DFT (PBEsol) gives V4TaIr5 [P4/mmm] (with the lattice vectors of V4CrIr5) a theoretical band gap of 0.00 eV. HSE06 hybrid DFT gives ScTi2BiO6 [I4mm] a theoretical band gap of 0.00 eV. r2SCAN meta-GGA gives Tl2PdF3I [Amm2] (with the lattice vectors of Cs2PdF3I) a theoretical band gap of 1.02 eV. r2SCAN meta-GGA predicts that VNi3Se4 [Imm2] has a theoretical band gap of 0.00 eV. HSE06 hybrid DFT predicts that KMg2BiSe [P2/m] has a theoretical band gap of 1.20 eV. HSE06 hybrid DFT gives LaYSeS [R3m] a theoretical band gap of 0.00 eV. HSE06 hybrid DFT predicts that CdAlAsTe [R3m] has a theoretical band gap of 0.95 eV. HSE06 hybrid DFT predicts that the Ca3SnSe4 (110) surface [P4/mmm] (d_slab = 14.7 Å) has a theoretical band gap of 1.12 eV.